Calculated properties

InRh₂Ta₂ (I4/mmm, no. 139) by MACE-MPA-0 (machine-learned potential) -> conventional cell volume 172.2 Å³, number of formula units Z 2
NiCs₂P (P3̄m1, no. 164) by r2SCAN+rVV10 -> volume of the unit cell (4 atoms) 131.7 Å³, volume per atom 32.92 Å³
barium hexafluorogermanate (R3̄m, no. 166) by r2SCAN+rVV10 -> unit cell volume (hexagonal axes, Z = 3) 325.0 Å³
AlFeCu₂ (Fm3̄m, no. 225) by PET-OMat-S (machine-learned potential) (remark: not the ground state) -> unit cell volume 201.5 Å³, number of atoms in the cell 16
CoNaCs₂Cl₆ (Fm3̄m, no. 225) by DFT-PBE -> unit-cell volume 1104 Å³, number of formula units Z 4
millerite (nickel monosulfide) by MACE-MPA-0 (machine-learned potential) -> unit cell volume (hexagonal axes) 251.0 Å³, number of atoms in the cell 18
CrAgRbO₄ (P1, no. 1) by DFT (r2SCAN) -> unit cell volume 363.7 Å³, number of formula units Z 3, volume per atom 17.32 Å³
Cd₂SrCl₆ (P3̄1m, no. 162) by r2SCAN+rVV10 -> unit cell volume 243.2 Å³, number of formula units Z 1, volume per atom 27.02 Å³